Calculated properties

r²SCAN+rVV10 gives NaIn4I5 (I4/m) a basal-plane hole effective mass of 1.0 m₀ and a hole eff. mass (c direction) of 0.33 m₀.
r2SCAN gives the B-Zr pair (B_{Si}–Zr_{Si}) in alpha-quartz SiO2 (P3_221) (remark: the host may rearrange around B_Si–Zr_Si(+1)) a (+/0) defect level above the top of the valence band of -0.15 eV.
r2SCAN gives Hf2Mn (Cmcm) a magnetic moment per atom of 1.09 μ_B/atom.
r2SCAN gives Mg4Rh7P6 (Im-3m) a λ at the reflectance dip of 490 nm and a dip reflectance of 46 %.
r²SCAN+rVV10 gives HgH4TeO6 (Pna2_1) a main component V_zz of the EFG tensor at Te of 4.29 ×10²¹ V/m² and an asymmetry parameter η of the Te EFG tensor of 0.67.
r2SCAN predicts that Sc2WRu3 (Cmmm) has a Re(ε) at 633 nm of 9.9 and an imaginary part of the dielectric function at 633 nm of 34.
PBEsol gives Ti2Ta2CoAl7 (Imm2) (-1.5% (001) biaxial strain) a longest Co bond length in the first coordination shell of 2.766 Å and an out-of-plane strain normal to (001) of 1.249 %.
PBEsol predicts that PtSe2 (Pa-3) has a formation enthalpy of -0.24 eV/atom.
r²SCAN+SOC gives IrSiS (P2_1/c) (remark: The undoped crystal's own electrons and holes change the coefficient by 10 μV/K or more up to 10¹⁸ per cm³ at 900 K, and the second set's often at heavier doping and lower temperature too. Those values hang on the gap, and on giving electrons and holes the same relaxation time. r2SCAN usually makes a gap too narrow. HSE06 gives these bands a gap of 1.75 eV) a 600 K thermoelectric power (TEP) without doping of 357 μV/K and a 900 K thermoelectric power (TEP) without doping of 229 μV/K.
r2SCAN predicts that BeSiF6 (R-3) has a formation enthalpy of -3.33 eV/atom.
r²SCAN+rVV10 gives P3121 Te(10-10) on F-43m ZnS(110) a work per unit area to separate the interface into two free surfaces of 0.22 J/m2, a minimum interfacial distance of 2.99 Å and an interface dipole of -0.30 eV.
SevenNet-0 (machine-learned potential) gives V2Mo (P63/mmc) a bulk elastic modulus of 219 GPa.